Computed values

| Formula | Symmetry | Functional | Unit cell volume [Å³] | Number of formula units Z |
|---|---|---|---|---|
| Na2Te | Fm-3m | SCAN | 382.3 | 4 |